We ran r2SCAN on Sc2OsSi2 [P4/mbm] and found that its total magnetic moment per formula unit is 0.00 μB.
When KCrBr3 [C2/c] is calculated with r2SCAN, the net moment per formula unit is 0.00 μB.
We ran r2SCAN on Co5Ir2 [C2/m] and found that its total spin moment is 11.61 μB per formula unit.
When stannite Cu<sub>2</sub>HgSe<sub>4</sub>Sn is calculated with r2SCAN+rVV10, the total magnetic moment per formula unit is 0.00 μB.